1. Y4Rh3Ge [#25]: DFT (r2SCAN) closest Rh–Ge contact distance 2.61 Å, nearest-neighbour Rh–Rh distance 2.76 Å, closest Y–Rh contact distance 2.87 Å
2. Y2Mo3O12 (yttrium molybdate) [#113], molybdenum-on-yttrium antisite (MoY): r²SCAN with HSE06 band edges (+3/+2) defect level above the top of the valence band 1.22 eV, (+3/+2) defect level below the bottom of the conduction band 3.80 eV, (+2/+1) defect level above the top of the valence band 1.99 eV, (+2/+1) defect level below the bottom of the conduction band 3.03 eV, (+1/0) defect level above the top of the valence band 3.75 eV, (+1/0) defect level below the bottom of the conduction band 1.27 eV
3. LiTaIrIn [#216]: the study of doping limits (r²SCAN, against HSE06's band edges) p-type doping limit above the VBM 0.03 eV, n-type doping limit below the CBM 1.08 eV
4. Ta2GeC [#160]: DFT (r2SCAN) unscreened Drude plasma frequency ħω_p 4.71 eV, smallest eigenvalue of the unscreened plasma frequency tensor 4.41 eV, lowest-energy plasmon 21.48 eV, Q_LSP (−ε′/ε″) at 633 nm 0.03, total solar absorptance of an opaque surface 43 %, daylight transmission at 10 nm thickness 25 %
5. Sr3MnTa2O9 [P-3m1]: hybrid DFT (HSE06) largest unsigned sphere-projected magnetic moment among manganese sites 4.17 μ_B
6. Fm-3m NaCl(100) on Pa-3 PtP2(100): r²SCAN+rVV10 work of separation 0.418 J/m^2, shortest nearest-neighbor distance across the interface 2.86 Å, interface dipole -0.867 eV
7. C6H18Cl4N2Pd [#2]: r²SCAN+rVV10 energy above the convex hull 46 meV per atom, cohesive energy 3.87 eV per atom, mass density 1.98 g/cm^3
8. Li2MgSi [P-43m]: HSE06 + SOC Seebeck coefficient α at 300 K without doping 293 μV/K, Seebeck coefficient α at 600 K without doping 151 μV/K, Seebeck coefficient α at 900 K without doping 105 μV/K
9. AcRhF7 [#4]: DFT (r2SCAN) highest spin moment in any atom-centred sphere 0.57 μ_B, E(best non-AM order) − E(best AM order) -3.6 meV per magnetic atom
10. ordered Ga0.875Al0.125As [#216], arsenic-on-aluminum antisite (AsAl): hybrid DFT (HSE06) (remark: further charges may be stable) ZPL position for electron capture by a center of charge +2 0.93 eV, Franck–Condon relaxation energy on electron trapping by the +2 charge state 0.18 eV, average phonon energy ⟨ħω⟩ for electron trapping at a defect of charge +2 25 meV, HR factor S, lower limit (e⁻ capture, charge state +2) 7.0, classical activation energy for non-radiative electron capture by a centre of charge +2 0.81 eV, photoluminescence peak energy for radiative recombination of a conduction-band electron with the defect in charge state +2 0.75 eV
11. NiSi2 (111)/monolayer PtS2: r²SCAN+rVV10 unrelaxed W_sep 0.662 J/m^2, height of the monolayer above the substrate surface 2.353 Å, work function Φ of the contact 4.483 eV, sheet-induced vacuum level shift 0.653 eV
12. TiMn2P12 [#15]: DFT (r2SCAN) shear modulus of elasticity 109 GPa, modulus of elasticity 255 GPa, transverse contraction ratio 0.17, mass density 3.93 g/cm^3, modulus of hydrostatic compression 127 GPa, universal anisotropic index 0.16
13. Y2Cu3Si [#25]: DFT (r2SCAN) N_4d(E_F) of Y in states/(eV·Y atom) 0.87, N_3d(E_F) of Cu in states/(eV·Cu atom) 0.099, N_3p(E_F) of Si in states/(eV·Si atom) 0.49
14. CsCl-type TlBr [Pm-3m]: HSE06+D3 compression modulus 25 GPa [lab value: bulk modulus = 22.4 GPa]
15. Ce(AsO4)Cl [#12]: hybrid DFT (HSE06) calculated minimum direct energy gap 2.44 eV, calculated band gap with SOC 2.34 eV, calculated smallest direct gap including spin–orbit coupling (SOC) 2.34 eV
16. GdCrSO6 [P-31c]: r²SCAN+U zz component of the Gd electric-field-gradient tensor in its principal axis system -14.7 ×10²¹ V/m², EFG asymmetry parameter η at the Gd site 0.00, magnitude of C_Q(Gd) 451 MHz, highest Gd NQR frequency 225 MHz, zz component of the Cr electric-field-gradient tensor in its principal axis system 2.43 ×10²¹ V/m², EFG asymmetry parameter η at the Cr site 0.00
17. La5MgIr3O16 [#2]: DFT (r2SCAN) magnetic moment per atom 0.00 μ_B/atom
18. Sc3Ni7Si4 [#12]: DFT (r2SCAN) average Bader charge of Sc 1.60 e, average Bader charge of Ni -0.58 e, average Bader charge of Si -0.19 e
19. Yb6IrO12 [#148]: DFT (r2SCAN) magnitude of the spin contribution to the ytterbium magnetic moment in the presence of SOC 0.86 μ_B, magnitude of the spin contribution to the iridium magnetic moment in the presence of SOC 1.08 μ_B, magnitude of the spin contribution to the oxygen magnetic moment in the presence of SOC 0.13 μ_B, total spin moment M_spin with spin–orbit coupling (SOC) 8.34 μB per formula unit
20. MnFe2PtNi2 [P4mm], +2% biaxial strain in the (001) plane: DFT (PBEsol) (remark: doubtful) volume 12.1 Å³ per atom
21. BaSb2O6 [P-31m]: DFT (r2SCAN) compression modulus 97 GPa
22. TiP2O6F2 [#164], -1.5% biaxial strain parallel to (0001): HSE06+D3 (remark: doubtful: two programs disagree under rVV10) cell length c 6.149 Å
23. rhombohedral RbHoS2 (10-14)/trigonal MgCl2 (0001) stack: r²SCAN+rVV10 work of separation 0.20 J/m^2, shortest nearest-neighbor distance across the interface 3.39 Å, interface dipole 0.12 eV
24. TaNi7 [P-6m2]: DFT (r2SCAN) C33 408.2 GPa, C44 68.93 GPa, VRH Poisson's ratio 0.337, longitudinal wave speed c_L in a polycrystal 5.630 km/s, v_t (polycrystal) 2.794 km/s, Debye temperature from elastic constants 416.8 K
25. CuClF [#59]: r²SCAN+rVV10 shifted to the HSE06 gap refractive index in the long-wavelength limit 1.83, high-frequency relative permittivity 3.35, index of refraction n for 589 nm light 1.91, long-wavelength Δn 0.459, Δn at 589 nm 0.566, Abbe value 12
26. ZnTiO3 (0001) with an Os (0001) overlayer: r²SCAN+rVV10 interfacial spacing d 2.12 Å
27. HfMn2AsP [#123], 1/1 superlattice: PBEsol+DMFT largest long-lived d-shell local moment in the paramagnetic state 0.376 μ_B, maximum short-time (τ = 0) d-shell moment 1.884 μ_B, mass enhancement m*/m 1.398
28. CaAu [Pnma]: DFT (r2SCAN) average Bader charge of Ca 1.40 e, average Bader charge of Au -1.40 e
29. hexagonal Re (10-10)/hexagonal ZrNi3 (0001) stack: r²SCAN+rVV10 work of separation 5.23 J/m^2, shortest nearest-neighbor distance across the interface 2.51 Å, contact potential difference Φ(Re) − Φ(ZrNi3) 0.14 eV
30. kutnohorite CaMn(CO3)2: r²SCAN+U vibrational Helmholtz energy A_vib at 50 K 101 meV per atom, vibrational Helmholtz energy A_vib at 100 K 100 meV per atom, vibrational Helmholtz energy A_vib at 200 K 91 meV per atom, vibrational Helmholtz energy A_vib at 298 K 76 meV per atom, vibrational Helmholtz energy A_vib at 600 K 0.0 meV per atom, vibrational Helmholtz energy A_vib at 1000 K -150 meV per atom
31. C6H4Cl3NO2S [P21/c]: r²SCAN+rVV10 energy above the convex hull 414 meV per atom, cohesive energy 4.43 eV per atom, mass density 1.90 g/cm^3
32. FeSi2 (iron disilicide) [#225], (110) face, thickness t = 3.8 Å: WC (remark: doubtful: it includes the strain energy of another functional's geometry) surface formation energy 1.66 J/m^2